Computed values

compound  space group  method  result
C₁₂H₁₆CaK₂N₁₂O₁₆  C2/m  r2SCAN+rVV10  ΔE_hull 6 meV atom⁻¹; crystal binding energy relative to isolated atoms 4.97 eV atom⁻¹; density 2.02 g/cm³
CoCu  R-3m  r2SCAN  unscreened Drude plasma frequency ħω_p 5.91 eV; minimum unscreened plasma energy over polarizations 4.80 eV; energy of the lowest-lying plasmon 11.45 eV; localised surface plasmon Q factor (−ε1/ε2) for 633 nm light 0.75; solar absorptance at zero transmittance 28 %; T_lum (film thickness 10 nm) 22 %
Cu₂SSe₃SnZn  P1  r2SCAN  elastic stiffness C24 0.1 GPa; elastic stiffness C25 0.2 GPa; elastic stiffness C26 -0.5 GPa; elastic stiffness C34 0.1 GPa; elastic stiffness C35 0.7 GPa; elastic stiffness C36 -0.3 GPa
ScMgB4  P6/mmm  r2SCAN  lightness (L*) 66; redness (a*) -2; CIELAB yellow-blue coordinate b* 6; CIELAB chroma 7